## Y$_{6}$BiAs$_{3}$S$_{2}$ in C2/m, No. 12
r2SCAN results
abs(C$_{Q}$) for S: 1.23 MHz
S NQR frequency ν$_{NQR}$ (highest line): 0.652 MHz

## ZnTe(110) [F$\bar{4}$3m]/GeS(100) [Pnma]
r2SCAN+rVV10 with HSE06 band edges results
ΔE$_{v}$ (film relative to the substrate): -0.273 eV
ΔE$_{c}$ (film relative to the substrate): 0.0719 eV

## BaNiSi in P213
r2SCAN results
Ba-site V$_{zz}$: -5.90 ×10²¹ V/m²
Ba-site field-gradient asymmetry parameter: 0.00
abs(C$_{Q}$) for Ba: 33.7 MHz
Ba NQR frequency ν$_{NQR}$ (highest line): 16.8 MHz
Ni-site V$_{zz}$: 2.41 ×10²¹ V/m²
Ni-site field-gradient asymmetry parameter: 0.00

## Ca$_{3}$Ag(CO$_{3}$)$_{4}$ in C2, No. 5
HSE06 results
largest magnitude of the magnetisation integrated over one Ag-centred atomic sphere: 0.36 μ_B
largest magnitude of the magnetisation integrated over one O-centred atomic sphere: 0.11 μ_B

## Li$_{2}$Hg$_{2}$PSb in R3m, No. 160, -1.5% uniaxial deformation along [1$\bar{1}$00]
rSCAN results
calculated bandgap: 0.00 eV

## Bi$_{3}$MnO$_{6}$ in Cmc2$_{1}$, No. 36
r2SCAN+U shifted to the HSE06 gap results
calculated offset of the absorption onset above the band gap: 0.30 eV
lowest photon energy with direct absorption coefficient α$_{dir}$ ≥ 10 μm⁻¹: 2.48 eV
α$_{dir}$(589 nm): 0.34 per μm
maximum theoretical PV efficiency for a 0.5-micrometer-thick absorber (direct absorption only): 16.5 %

## Mo$_{2}$STe$_{3}$ in Pm, No. 6
vdW-DF results
remark: doubtful: it includes the strain energy of another functional's geometry
enthalpy of formation: -0.30 eV per atom

## PdPtNiSi$_{3}$ in R3m, No. 160
PET-OMat-S (machine-learned potential) results
softest optical mode frequency at q = 0 (negative if unstable): 77.69 1/cm